[r2SCAN meta-GGA] orthorhombic As2 Li8 Po1 in Immm, #71: conduction-band effective mass along b = 0.30 m_0, me* along a = 0.41 m_0, electron effective mass along the c axis = 0.49 m_0
[r2SCAN with HSE06 band edges] monoclinic Ag2 S3 Te1 in Cc, #9, S(i): no. of unpaired electrons for defect charge +2 = 0.00, no. of unpaired electrons for defect charge +1 = 1, no. of unpaired electrons for defect charge 0 = 0.00, no. of unpaired electrons for defect charge -1 = 1, no. of unpaired electrons for defect charge -2 = 0.00
[r2SCAN+rVV10 with HSE06 band edges] orthorhombic Ca2 Se4 Si1 in Pnma, #62, Se(Si), in the growth limit that most favours this defect (remark: further charges may be stable): formation energy at the VBM for charge state +2 = 0.38 eV, formation energy at the VBM for charge state +1 = 1.13 eV, formation energy at the VBM for charge state 0 = 1.79 eV, formation energy at the VBM for charge state -1 = 3.82 eV, formation energy at the VBM for charge state -2 = 6.01 eV
[r2SCAN meta-GGA] hexagonal As1 Sb1 Ti1 Zr1 in P63mc, #186: principal component of the electric field gradient at the zirconium site = -1.73 ×10²¹ V/m², electric field gradient asymmetry η at the zirconium nucleus = 0.00, magnitude of the Zr quadrupole coupling constant = 7.36 MHz, highest NQR transition frequency for Zr = 2.21 MHz, principal component of the electric field gradient at the titanium site = -1.47 ×10²¹ V/m², electric field gradient asymmetry η at the titanium nucleus = 0.00